Within r2SCAN+rVV10, SrBC2 (C2/m) is found to have a formation energy of -0.27 eV per atom. Within hybrid DFT (HSE06), Au7Ge (No. 225) is found to have a formation energy of 0.07 eV per atom. Within DFT (r2SCAN), Zr2Pt2Au (No. 127) is found to have a formation energy of -0.99 eV per atom. Within hybrid DFT (HSE06), Nb3N2 (No. 167) is found to have a formation energy of -1.12 eV per atom. Li4Sr4Sb3As (Pm) was studied in r2SCANh, where its formation energy equals -1.18 eV per atom. CaPtAl (No. 189) was studied in MS1 (remark: doubtful: it includes the strain energy of another functional's geometry), where its formation energy equals -0.89 eV per atom. Cd4Mg4Se7Te (No. 25) was studied in DFT-LDA (remark: doubtful: it includes the strain energy of another functional's geometry), where its formation energy equals -0.81 eV per atom. Within DFT (r2SCAN), Ti4MoNi3 (No. 47) is found to have a formation energy of -0.30 eV per atom. Al4PAsBiSb (No. 6) was studied in DFT (PBEsol), where its formation energy equals -0.18 eV per atom. Within hybrid DFT (HSE06), HgSnBi2 (No. 123) (remark: doubtful: it includes the strain energy of another functional's geometry) is found to have a formation energy of 0.13 eV per atom. Pd3Si (No. 221) was studied in SCAN, where its formation energy equals -0.44 eV per atom. When Pd3Si (Pnma) is measured, the formation enthalpy is -253 kJ/mol (298 K). Hf3SnC2Sb (No. 160) was studied in DFT (r2SCAN), where its formation energy equals -0.74 eV per atom.